When FrCdP (P4/nmm) is calculated with PET-MAD-S 1.6+D3(BJ) (machine-learned potential), the V/N is 30.9 Å³ per atom. When cubic ordered Mg0.25Zn0.75O (P-43m) (-4.5% strain applied along the [001] axis) is calculated with PBEsol, the E(ε) − E(0) is 3.877 meV atom⁻¹ and the uniaxial tensile stress (negative in compression) is -1.951 GPa. We ran r2SCAN+U+rVV10 on monoclinic CaMnSn2Br8 (P2/m) and found that its energy above hull (E_hull) is 52 meV atom⁻¹, its D_calc is 4.24 g/cm3 and its DFT+SOC formation energy is -1.245 eV atom⁻¹. We ran r2SCAN on rhombohedral LaPt4ZnAl2 (R-3m) and found that its magnitude of the Zn quadrupole coupling constant is 0.955 MHz, its max. NQR freq. (Zn) is 0.287 MHz, its electric field gradient (EFG) V_zz at aluminum nuclei is 2.12 ×10²¹ V/m², its asymmetry parameter of the electric field gradient at Al is 0.00, its magnitude of the Al quadrupole coupling constant is 7.51 MHz and its max. NQR freq. (Al) is 2.25 MHz.